Within PET-MAD-S 1.6 (machine-learned potential), Cu2Si2PBi3 in C2 (remark: without LO-TO splitting) is found to have a highest phonon wavenumber at q = 0 (without LO–TO splitting) of 432 cm-1. Within PBEsol, Al4InPAs4 in R3m (+1% biaxial strain parallel to (0001)) (remark: without LO-TO splitting) is found to have a highest phonon wavenumber at q = 0 (without LO–TO splitting) of 424 cm-1. Within r2SCAN, Mn2GeS4 in Pnma (remark: without LO-TO splitting) is found to have a highest phonon wavenumber at q = 0 (without LO–TO splitting) of 417 cm-1. Within rVV10, C13H12N2O2 in P-1 (P = 3 GPa) (remark: without LO-TO splitting) is found to have a highest phonon wavenumber at q = 0 (without LO–TO splitting) of 3155 cm-1. Al3GaIn2As6 in P31m was studied in r2SCAN (remark: without LO-TO splitting), where its highest phonon wavenumber at q = 0 (without LO–TO splitting) equals 350 cm-1. Within r2SCAN+rVV10, NaMn(SCN)3·3H2O in P-3 (remark: without LO-TO splitting) is found to have a highest phonon wavenumber at q = 0 (without LO–TO splitting) of 3699 cm-1. NbVW2 in P4/mmm was studied in HSE06 (remark: without LO-TO splitting), where its highest phonon wavenumber at q = 0 (without LO–TO splitting) equals 332 cm-1. Within PBEsol, GaPt2V in Fm-3m (remark: without LO-TO splitting) is found to have a highest phonon wavenumber at q = 0 (without LO–TO splitting) of 201 cm-1.